DFT results

HSE gives Bi1 O6 Rb2 Te1 (#166) a calculated band gap with SOC of 0.00 eV.
r²SCAN+D3(BJ) predicts that Hf1 Pt2 Se4 Te2 (#8) (biaxial ε_∥ = -2%, (001) plane) has an a of 18.71 Å, a b-axis length of 3.728 Å, a unit-cell edge length c of 6.187 Å, a density of 8.772 g/cc, an average nearest-neighbor distance ⟨d_NN⟩ of 2.567 Å and a shortest Te nearest-neighbour distance of 2.614 Å.
LDA predicts that Hf1 Pt4 Se9 Te1 (#156) (remark: doubtful: it relaxed to a cell whose proportions differ from the given one's by over 8%) has a D(E) averaged from about 0.4 eV below to about 0.4 eV above E_F of 0.297 states/eV per atom.
r²SCAN gives intermetallic NbPd2 (#139) a mean net atomic charge of Nb from Bader analysis of 1.47 e and a mean net atomic charge of Pd from Bader analysis of -0.73 e.
r²SCAN + SOC predicts that thallium erbium sulfide (TlErS2) (#166) has an electrical conductivity per relaxation time σ/τ of the undoped material at 900 K of 0.00065 ×10¹⁸ per Ω m s.
r²SCAN+D4 predicts that magnesium gallium oxide (#63) has a conduction-band effective mass of 0.29 m_e.
SevenNet-l3i5 (machine-learned potential) gives Pb2Ti3O8 (C2/m) (remark: without LO-TO splitting) a highest-frequency Γ mode without LO–TO splitting of 639 cm-1.
HSE predicts that the (100) surface plane of zirconium tantalum carbide (Zr4TaC4) (#87) (7.3 Å thick) (remark: doubtful: it includes the strain energy of another functional's geometry) has a surface energy of 2.38 J/m^2.
LDA predicts that a sheet of Zr4S7Se (Cm) (1 layer) has a cleavage energy E_cl of 0.30 J/m^2.
HSE predicts that a germanium-on-antimony antisite defect (Ge(Sb)) in GST-124 (#160) (Wyckoff position 3a (0, 0, 0.24)) has a (0/-) defect level above the top of the valence band of 0.00 eV and a (0/-) defect level below the bottom of the conduction band of 0.40 eV.
r²SCAN+rVV10 predicts that CuBe2BS4 (I-4) has a heat of formation of -0.82 eV atom⁻¹.
r²SCAN+rVV10 gives C2H4Cl2 (#62) a minimum C–H interatomic distance of 1.09 Å and a minimum C–Cl interatomic distance of 1.80 Å.
HSE gives p-type carriers in PbFCl-type praseodymium oxide chloride (#129) a thermopower S with 1e+18 carriers/cm³ at 600 K of 836 μV K⁻¹, a thermopower S with 1e+19 carriers/cm³ at 600 K of 638 μV K⁻¹, a thermopower S with 1e+20 carriers/cm³ at 600 K of 439 μV K⁻¹ and a thermopower S with 1e+21 carriers/cm³ at 600 K of 242 μV K⁻¹.
GGA-PBEsol predicts that sodium indium gallium telluride (Na2InGaTe4) (#38) has a wavenumber of the lowest-lying optical phonon at the Brillouin zone centre (negative if imaginary) of 17.35 cm-1.
r²SCAN+rVV10 gives rubidium samarium yttrium selenide (Rb3SmY2Se6) (#12) (remark: 4f levels left out) a calculated energy gap of 2.24 eV.
r²SCAN gives hafnium titanium carbide (HfTi2C2) (#166) a 450 nm reflectance of 42 %, a 550 nm reflectance of 43 %, a 633 nm reflectance of 44 % and a 650 nm reflectance of 44 %.